Computed values

G₀W₀@HSE06 run on Ag2MnCO2F6 in C2/m, start: HSE06 finished: G0W0 quasiparticle band gap with an HSE06 starting point = 4.88 eV, minimum spin-conserving direct band gap (HSE06+G0W0) = 4.88 eV, spin splitting of the conduction band edge (HSE06+G0W0) = 0.56 eV, valence band edge spin splitting (HSE06+G0W0) = 0.04 eV